Simulation summary

Crystal & Space group & System & Functional & Wavenumber of the lowest-lying optical phonon at the Brillouin zone centre (negative if imaginary) [1/cm] \\
\hline
PdSi$_{2}$V$_{2}$ & Immm & at the lattice parameters of Ti$_{2}$PdSi$_{2}$ & PET-OMAD-S (machine-learned potential) & 112.5 \\